Computed values

## monoclinic K3Sr2NpS6 [No. 12]
r²SCAN+rVV10 results
enthalpy of formation: -1.88 eV atom⁻¹